Formula  Symmetry  Method  Conventional cell volume (Z = 1) [Å³]
Sn15TiCa16O48  P-1  r2SCANh  975.2